Simulation summary

r2SCAN predicts that Ag₂MgSnS₄ (I4̄, No. 82) has a Cv (T = 50 K) of 68.0 J/(mol K), a Cv (T = 100 K) of 116.0 J/(mol K), a Cv (T = 200 K) of 165.6 J/(mol K), a Cv (T = 298 K) of 182.4 J/(mol K), a Cv (T = 600 K) of 195.2 J/(mol K) and a Cv (T = 1000 K) of 197.6 J/(mol K).

r2SCAN gives Na₂Cu₂TeO₆ (C2/m, No. 12) a Cv (T = 50 K) of 31 J/(mol K), a Cv (T = 100 K) of 90 J/(mol K), a Cv (T = 200 K) of 173 J/(mol K), a Cv (T = 298 K) of 214 J/(mol K), a Cv (T = 600 K) of 256 J/(mol K) and a Cv (T = 1000 K) of 267 J/(mol K).

r2SCAN gives MnPt₅ (Cmmm, No. 65) a Cv (T = 50 K) of 57.0 J/(mol K), a Cv (T = 100 K) of 110.4 J/(mol K), a Cv (T = 200 K) of 138.0 J/(mol K), a Cv (T = 298 K) of 144.0 J/(mol K), a Cv (T = 600 K) of 148.2 J/(mol K) and a Cv (T = 1000 K) of 149.4 J/(mol K).

r²SCAN+rVV10 predicts that Al₂SbAs (I4̄2d, No. 122) has a Cv (T = 50 K) of 24.8 J/(mol K), a Cv (T = 100 K) of 50.4 J/(mol K), a Cv (T = 200 K) of 79.2 J/(mol K), a Cv (T = 298 K) of 89.2 J/(mol K), a Cv (T = 600 K) of 96.8 J/(mol K) and a Cv (T = 1000 K) of 98.8 J/(mol K).

r²SCAN+U gives Fe₄O₅ (Cmcm, No. 63) a Cv (T = 50 K) of 19.8 J/(mol K), a Cv (T = 100 K) of 70.2 J/(mol K), a Cv (T = 200 K) of 145.8 J/(mol K), a Cv (T = 298 K) of 180.9 J/(mol K), a Cv (T = 600 K) of 211.5 J/(mol K) and a Cv (T = 1000 K) of 219.6 J/(mol K).

r²SCAN+U predicts that BaYFeO₄ (Pnma, No. 62) has a Cv (T = 50 K) of 23.8 J/(mol K), a Cv (T = 100 K) of 65.8 J/(mol K), a Cv (T = 200 K) of 120.4 J/(mol K), a Cv (T = 298 K) of 144.2 J/(mol K), a Cv (T = 600 K) of 165.9 J/(mol K) and a Cv (T = 1000 K) of 171.5 J/(mol K).

r2SCAN predicts that FeCoAs (P6̄2m, No. 189) has a Cv (T = 50 K) of 15.9 J/(mol K), a Cv (T = 100 K) of 42.0 J/(mol K), a Cv (T = 200 K) of 63.3 J/(mol K), a Cv (T = 298 K) of 69.3 J/(mol K), a Cv (T = 600 K) of 73.5 J/(mol K) and a Cv (T = 1000 K) of 74.4 J/(mol K).

r²SCAN+U gives Ba₂HfMoO₆ (I4/mmm, No. 139) a Cv (T = 50 K) of 43 J/(mol K), a Cv (T = 100 K) of 104 J/(mol K), a Cv (T = 200 K) of 174 J/(mol K), a Cv (T = 298 K) of 205 J/(mol K), a Cv (T = 600 K) of 236 J/(mol K) and a Cv (T = 1000 K) of 244 J/(mol K).

r2SCAN gives MgTiNi₂Sb₂ (I4̄2d, No. 122) a Cv (T = 50 K) of 28.2 J/(mol K), a Cv (T = 100 K) of 81.6 J/(mol K), a Cv (T = 200 K) of 126.0 J/(mol K), a Cv (T = 298 K) of 138.0 J/(mol K), a Cv (T = 600 K) of 146.4 J/(mol K) and a Cv (T = 1000 K) of 148.8 J/(mol K).

r²SCAN+U predicts that MnGa₂MoO₆ (C2/c, No. 15) has a Cv (T = 50 K) of 24 J/(mol K), a Cv (T = 100 K) of 76 J/(mol K), a Cv (T = 200 K) of 149 J/(mol K), a Cv (T = 298 K) of 189 J/(mol K), a Cv (T = 600 K) of 231 J/(mol K) and a Cv (T = 1000 K) of 242 J/(mol K).

r2SCAN predicts that Li₂Ca₂Si₂O₇ (P6₁22, No. 178) has a Cv (T = 50 K) of 23 J/(mol K), a Cv (T = 100 K) of 79 J/(mol K), a Cv (T = 200 K) of 169 J/(mol K), a Cv (T = 298 K) of 222 J/(mol K), a Cv (T = 600 K) of 289 J/(mol K) and a Cv (T = 1000 K) of 309 J/(mol K).

r²SCAN+rVV10 gives GeO (Pca21) a Cv (T = 50 K) of 8.8 J/(mol K), a Cv (T = 100 K) of 19.8 J/(mol K), a Cv (T = 200 K) of 33.8 J/(mol K), a Cv (T = 298 K) of 40.8 J/(mol K), a Cv (T = 600 K) of 47.2 J/(mol K) and a Cv (T = 1000 K) of 48.8 J/(mol K).

r2SCAN gives Nb₄CoNi (I422, No. 97) a Cv (T = 50 K) of 33.0 J/(mol K), a Cv (T = 100 K) of 90.0 J/(mol K), a Cv (T = 200 K) of 129.6 J/(mol K), a Cv (T = 298 K) of 140.4 J/(mol K), a Cv (T = 600 K) of 147.0 J/(mol K) and a Cv (T = 1000 K) of 148.8 J/(mol K).

r2SCAN gives K2PdF4 (C2/m) a Cv (T = 50 K) of 45.5 J/(mol K), a Cv (T = 100 K) of 95.2 J/(mol K), a Cv (T = 200 K) of 137.9 J/(mol K), a Cv (T = 298 K) of 154.7 J/(mol K), a Cv (T = 600 K) of 168.7 J/(mol K) and a Cv (T = 1000 K) of 172.2 J/(mol K).

r²SCAN+rVV10 gives Ba₅SrTe₆ (C2/m, No. 12) a Cv (T = 50 K) of 187 J/(mol K), a Cv (T = 100 K) of 263 J/(mol K), a Cv (T = 200 K) of 289 J/(mol K), a Cv (T = 298 K) of 295 J/(mol K), a Cv (T = 600 K) of 299 J/(mol K) and a Cv (T = 1000 K) of 299 J/(mol K).

r²SCAN+rVV10 gives Ba₂SnSb₂ (Cmc2₁, No. 36) a Cv (T = 50 K) of 75.5 J/(mol K), a Cv (T = 100 K) of 107.5 J/(mol K), a Cv (T = 200 K) of 120.0 J/(mol K), a Cv (T = 298 K) of 122.5 J/(mol K), a Cv (T = 600 K) of 124.0 J/(mol K) and a Cv (T = 1000 K) of 124.5 J/(mol K).

r2SCAN gives divanadium phosphide (V2P) (Pnma, No. 62) a Cv (T = 50 K) of 6.6 J/(mol K), a Cv (T = 100 K) of 27.6 J/(mol K), a Cv (T = 200 K) of 53.7 J/(mol K), a Cv (T = 298 K) of 63.6 J/(mol K), a Cv (T = 600 K) of 71.7 J/(mol K) and a Cv (T = 1000 K) of 73.8 J/(mol K).

r2SCAN predicts that CsAgF₃ (I4/mcm, No. 140) has a Cv (T = 50 K) of 43.0 J/(mol K), a Cv (T = 100 K) of 79.0 J/(mol K), a Cv (T = 200 K) of 106.5 J/(mol K), a Cv (T = 298 K) of 115.5 J/(mol K), a Cv (T = 600 K) of 122.0 J/(mol K) and a Cv (T = 1000 K) of 124.0 J/(mol K).

r2SCAN gives SrAgScSe₃ (P2₁/m, No. 11) a Cv (T = 50 K) of 60.6 J/(mol K), a Cv (T = 100 K) of 111.0 J/(mol K), a Cv (T = 200 K) of 138.0 J/(mol K), a Cv (T = 298 K) of 144.0 J/(mol K), a Cv (T = 600 K) of 148.2 J/(mol K) and a Cv (T = 1000 K) of 149.4 J/(mol K).

r²SCAN+rVV10 predicts that CaYAgTe₂Se (Cmcm, No. 63) has a Cv (T = 50 K) of 72.0 J/(mol K), a Cv (T = 100 K) of 119.4 J/(mol K), a Cv (T = 200 K) of 141.0 J/(mol K), a Cv (T = 298 K) of 145.8 J/(mol K), a Cv (T = 600 K) of 148.8 J/(mol K) and a Cv (T = 1000 K) of 149.4 J/(mol K).

r²SCAN+U predicts that CaMoF₆ (R3̄, No. 148) has a Cv (T = 50 K) of 47.2 J/(mol K), a Cv (T = 100 K) of 96.8 J/(mol K), a Cv (T = 200 K) of 148.8 J/(mol K), a Cv (T = 298 K) of 171.2 J/(mol K), a Cv (T = 600 K) of 191.2 J/(mol K) and a Cv (T = 1000 K) of 196.8 J/(mol K).

r2SCAN predicts that Zn₂ScSbO₆ (R3, No. 146) has a Cv (T = 50 K) of 28 J/(mol K), a Cv (T = 100 K) of 78 J/(mol K), a Cv (T = 200 K) of 152 J/(mol K), a Cv (T = 298 K) of 192 J/(mol K), a Cv (T = 600 K) of 232 J/(mol K) and a Cv (T = 1000 K) of 243 J/(mol K).

r2SCAN predicts that ZnAlF₅·2H₂O (Imma, No. 74) has a Cv (T = 50 K) of 34 J/(mol K), a Cv (T = 100 K) of 88 J/(mol K), a Cv (T = 200 K) of 169 J/(mol K), a Cv (T = 298 K) of 212 J/(mol K), a Cv (T = 600 K) of 261 J/(mol K) and a Cv (T = 1000 K) of 282 J/(mol K).

r2SCAN gives AgMgRuF₆ (P3̄1c, No. 163) a Cv (T = 50 K) of 45.9 J/(mol K), a Cv (T = 100 K) of 96.3 J/(mol K), a Cv (T = 200 K) of 162.0 J/(mol K), a Cv (T = 298 K) of 189.9 J/(mol K), a Cv (T = 600 K) of 215.1 J/(mol K) and a Cv (T = 1000 K) of 220.5 J/(mol K).

r2SCAN gives Ba2O(SO4) (C2/m) a Cv (T = 50 K) of 54.4 J/(mol K), a Cv (T = 100 K) of 89.6 J/(mol K), a Cv (T = 200 K) of 124.8 J/(mol K), a Cv (T = 298 K) of 146.4 J/(mol K), a Cv (T = 600 K) of 178.4 J/(mol K) and a Cv (T = 1000 K) of 191.2 J/(mol K).

r2SCAN predicts that scheelite zirconium germanate (ZrGeO4) has a Cv (T = 50 K) of 9.0 J/(mol K), a Cv (T = 100 K) of 36.0 J/(mol K), a Cv (T = 200 K) of 80.4 J/(mol K), a Cv (T = 298 K) of 106.8 J/(mol K), a Cv (T = 600 K) of 135.6 J/(mol K) and a Cv (T = 1000 K) of 144.0 J/(mol K).

r²SCAN+rVV10 predicts that Cs2AgBiCl6 double perovskite (Fm-3m) has a Cv (T = 50 K) of 149 J/(mol K), a Cv (T = 100 K) of 204 J/(mol K), a Cv (T = 200 K) of 235 J/(mol K), a Cv (T = 298 K) of 242 J/(mol K), a Cv (T = 600 K) of 248 J/(mol K) and a Cv (T = 1000 K) of 249 J/(mol K).

r2SCAN gives zincblende boron phosphide (BP) a Cv (T = 50 K) of 0.6 J/(mol K), a Cv (T = 100 K) of 5.6 J/(mol K), a Cv (T = 200 K) of 18.6 J/(mol K), a Cv (T = 298 K) of 28.8 J/(mol K), a Cv (T = 600 K) of 42.6 J/(mol K) and a Cv (T = 1000 K) of 47.0 J/(mol K). Measurements on it find a heat capacity of 7.5 cal/(mol K) (zincblende).

r2SCAN predicts that Aurivillius-phase Bi₂W₂O₉ (Pbcn, No. 60) has a Cv (T = 50 K) of 55 J/(mol K), a Cv (T = 100 K) of 118 J/(mol K), a Cv (T = 200 K) of 204 J/(mol K), a Cv (T = 298 K) of 250 J/(mol K), a Cv (T = 600 K) of 299 J/(mol K) and a Cv (T = 1000 K) of 315 J/(mol K).

r2SCAN gives Ba2Nb2O7 (Cmc21) a Cv (T = 50 K) of 47 J/(mol K), a Cv (T = 100 K) of 107 J/(mol K), a Cv (T = 200 K) of 182 J/(mol K), a Cv (T = 298 K) of 219 J/(mol K), a Cv (T = 600 K) of 256 J/(mol K) and a Cv (T = 1000 K) of 267 J/(mol K).

r²SCAN+rVV10 gives In(SeO3)Cl (Pbca) a Cv (T = 50 K) of 29.4 J/(mol K), a Cv (T = 100 K) of 64.2 J/(mol K), a Cv (T = 200 K) of 101.4 J/(mol K), a Cv (T = 298 K) of 120.0 J/(mol K), a Cv (T = 600 K) of 139.8 J/(mol K) and a Cv (T = 1000 K) of 145.8 J/(mol K).

r²SCAN+rVV10 gives Bi8Te9 (R-3m) a Cv (T = 50 K) of 274 J/(mol K), a Cv (T = 100 K) of 376 J/(mol K), a Cv (T = 200 K) of 411 J/(mol K), a Cv (T = 298 K) of 418 J/(mol K), a Cv (T = 600 K) of 423 J/(mol K) and a Cv (T = 1000 K) of 423 J/(mol K).